Simulation summary

Calculations on the (100) Ca2In surface in Pnma with r2SCAN meta-GGA (remark: perhaps lowered by a distortion) yield a surface energy per unit area of 0.7 J/m². Calculations on Zr2Pt2Au in P4/mbm with r2SCAN meta-GGA yield a real part ε1 of the complex permittivity for 633 nm light of 1.0 and an imaginary part of the dielectric function at 633 nm of 14. Calculations on LiZn3 in R32 with r2SCAN meta-GGA yield a signed distance to the hull of all other phases (positive above) of -7 meV atom⁻¹ and an electronic DOS g(EF) of 0.20 per eV per atom. Calculations on Sc6Ni5Ru in Cmmm with r2SCAN meta-GGA yield an elastic stiffness C44 of 52.7 GPa, an elastic stiffness C55 of 52.2 GPa and an elastic stiffness C66 of 36.8 GPa. Calculations on Sc2GeO5 in C2/c with r2SCAN meta-GGA yield an average self-force constant of Sc of 265 N/m, an average self-force constant of Ge of 571 N/m and an average self-force constant of O of 243 N/m. With r2SCAN+rVV10 with HSE06 band edges, we obtain for a vacancy on the scandium sublattice in InS3Sc in Cmc2_1 (in the growth that favours it most) (remark: further charges may be stable) a defect formation energy at the valence band maximum (q = +3) of 1.91 eV, a defect formation energy at the valence band maximum (q = +1) of 1.92 eV, a defect formation energy at the valence band maximum (q = 0) of 2.83 eV, a defect formation energy at the valence band maximum (q = -1) of 3.42 eV, a defect formation energy at the valence band maximum (q = -2) of 4.61 eV and a defect formation energy at the valence band maximum (q = -3) of 5.88 eV. Calculations on AlNbO6PbSr in F-43m with DFT (PBEsol) (remark: doubtful: the cell and its end members may not have kept one structure) yield an enthalpy of mixing ΔH_mix from the Fm-3m end members Sr2AlNbO6 and Pb2AlNbO6 of -0.592 meV atom⁻¹. Calculations on As2CuY2 in P6_3/mmc with r2SCAN meta-GGA yield a volume-normalized absorption cross section of a small nanosphere in water (400–700 nm) of 17 μm²/μm³ and a volume-normalized absorption cross section of a small nanosphere in water (700–1350 nm) of 3.4 μm²/μm³. Calculations on gold incorporated on the niobium sublattice in monoclinic AlNbO4 in C2/m (1 in 6) with HSE06 hybrid DFT yield a theoretical largest spacing between adjacent energy levels near the Fermi level of 2.596 eV and a theoretical energy gap between occupied and unoccupied states of 2.596 eV. Calculations on Br7Hg2Rb3 in Cmmm with HSE06 hybrid DFT yield a theoretical min. direct gap of 1.68 eV, a theoretical electronic band gap Eg with SOC included of 0.66 eV and a theoretical Eg^dir (with SOC) of 1.60 eV. With r2SCAN meta-GGA, we obtain for the (101) CrFe2Rh surface in I4/mmm (terminated by Cr over Fe and, on the other side, terminated by Fe over Rh) an average surface energy of 2.27 J/m² and a mean tensile surface stress averaged over in-plane directions of 1.5 N/m. Measurements on Fe3Al (Fm-3m) find a band gap of 0 eV (metallic, no gap). Calculations on Fe3Al in Fm-3m with PBEsol+SOC yield a theoretical band gap of 0.0 eV. Calculations on CGeSc3 in Pm-3m with r2SCAN meta-GGA yield a bare conduction-electron plasma energy Ep of 3.11 eV, a lowest plasmon energy of 0.64 eV, an interband absorption edge of 0.79 eV, a width of the transparent window on the high-energy side of the plasmon of 0.14 eV, an opaque-surface solar absorptance α_sol of 55 % and a visible light transmission (VLT) through a 10 nm film of 29 %. Calculations on AsClO2V in P2_1/m with r2SCAN+U yield an electron density-of-states effective mass of 1.7 m_e, an effective density of states at the conduction band edge at 300 K of 5.3e+19 cm^-3, an E(next same-spin CB) − E(lowest CB) of 0.13 eV, an effective hole mass of 10 m_e, a mdh* of 6.6 m_e and an effective density of states at the valence band edge at 300 K of 4.3e+20 cm^-3. Calculations on AmBr6Fr in R-3m with r2SCAN+rVV10 yield a magnetic moment per atom of 0.0 μB/atom. With r2SCAN+rVV10, we obtain for Sb3Se4 in C2/m a N(EF) with SOC of 0.20 per eV per atom.